| formula | space group | functional | remark | result |
|---|---|---|---|---|
| orthorhombic Sn₃Au₂Ag₂Pd₅ | Imm2 | PET-MAD-S 1.6 (machine-learned potential) | - | volume of the conventional unit cell (Z = 2) 415.7 Å³ |
| Co5Al6 | Immm | r2SCAN | - | volume of the unit cell 266.2 Å³; number of formula units Z 2 |
| orthorhombic NiPt | Pmmn | SevenNet-l3i5 (machine-learned potential) | - | unit cell volume (Z = 2) 53.25 Å³; volume per atom 13.31 Å³ |
| hexagonal AuBaSb | P6₃/mmc | r2SCAN | - | unit cell volume 188.0 Å³; number of formula units Z 2 |
| cubic CuMoFr₂I₆ | Fm3̄m | r2SCAN | not the ground state | volume of the unit cell (Z = 4) 1536 Å³ |
| tetragonal AlGa₂HgBa | I4̄m2 | LDA | - | unit cell volume (Z = 2) 223.2 Å³ |
| cubic K₃OCl | Pm3̄m | r2SCAN | - | cell volume 135.7 Å³; number of atoms in the cell 5; volume per atom 27.13 Å³ |
| AlMnPd6 | P4/mmm | OFR2 | - | unit-cell volume (Z = 1) 114.7 Å³ |
| monoclinic FeNiHTeO₆ | P2₁ | r²SCANh | - | volume of the unit cell (20 atoms) 197.0 Å³ |
| rhombohedral ordered In₀.₇₅Ga₀.₂₅Sb | R3m | PET-OMat-S (machine-learned potential) | - | unit cell volume (hexagonal axes, 24 atoms) 839.3 Å³ |
| cubic Cd₃PtBa₄ | Im3̄m | r²SCAN+rVV10 | - | cell volume V 538.7 Å³; number of formula units Z 2 |
| tetragonal V₂LaLiO₇ | I4̄m2 | PET-OMat-S (machine-learned potential) | - | cell volume 269.2 Å³; number of formula units Z 2 |
| rhombohedral Fe₃CrSn₂P₆O₂₄ | R3 | r²SCAN+U | - | unit-cell volume (hexagonal axes, Z = 3) 1366 Å³ |
| CuAlSnSe4 | I-4 | r2SCAN | - | volume of the unit cell 352.2 Å³; number of atoms in the cell 14 |
| monoclinic Pt₃Se₄Te₂ | Cm | rev-vdW-DF2 | - | volume of the conventional unit cell (Z = 2) 396.0 Å³; volume per atom 22.00 Å³ |
| tetragonal PdBe₂S₃ | P4̄m2 | HSEsol | - | volume of the unit cell 185.2 Å³; number of atoms in the cell 12 |
| tetragonal CuScK₂P₂ | P4̄m2 | r²SCAN+rVV10 | - | unit cell volume 137.9 Å³; number of atoms in the cell 6 |
| cubic SrNd₃N | Pm3̄m | PET-OMat-S (machine-learned potential) | - | volume of the unit cell (Z = 1) 144.7 Å³ |
| cubic AlCuPt | F4̄3m | PET-OMat-S (machine-learned potential) | - | unit cell volume (12 atoms) 190.5 Å³ |
| tetragonal Cs₂CAs₂ | I4/mmm | r2SCAN | - | unit-cell volume 520.9 Å³; number of atoms in the cell 10; volume per atom 52.09 Å³ |
| trigonal Al₄GaInN₆ | P3m1 | r2SCAN | - | unit-cell volume 136.5 Å³; number of formula units Z 1; volume per atom 11.38 Å³ |
| hexagonal MnScGe | P6̄2m | SevenNet-l3i5 (machine-learned potential) | - | unit cell volume 147.9 Å³; number of formula units Z 3 |
| rhombohedral RuTiScLaO₆ | R3 | MACE-MPA-0 (machine-learned potential) | - | unit-cell volume (hexagonal axes, 30 atoms) 375.2 Å³; volume per atom 12.51 Å³ |
| tetragonal SnSe₂ | P4₂/mnm | PBEsol | - | cell volume 164.7 Å³; number of formula units Z 2; volume per atom 27.45 Å³ |
| cubic MgLa₃C | Pm3̄m | r²SCAN+rVV10 | - | unit-cell volume (Z = 1) 147.4 Å³ |
| orthorhombic SbTeI | Pnma | optB86b-vdW | - | volume of the conventional unit cell (12 atoms) 422.6 Å³ |
| RbNbWO6 | Ima2 | r2SCAN | - | cell volume (36 atoms) 560.9 Å³ |
| rhombohedral GaInSc₃N₅ | R3m | PET-OMAD-S (machine-learned potential) | - | volume of the conventional unit cell (hexagonal axes) 332.3 Å³; number of formula units Z 3; volume per atom 11.08 Å³ |
| hexagonal PdBa | P6₃/mmc | r²SCAN+rVV10 | - | volume of the conventional unit cell 121.7 Å³; number of formula units Z 2 |
| tetragonal ZnBeGe₂As₄ | I4̄2m | r²SCAN+rVV10 | - | unit cell volume 333.3 Å³; number of atoms in the cell 16 |
| tetragonal PtZrBa | P4/nmm | optB88-vdW | - | cell volume V 172.1 Å³; number of formula units Z 2 |
| orthorhombic Cu₃GdBa₂O₇ | - | r2SCAN | - | conventional cell volume (13 atoms) 173.7 Å³ |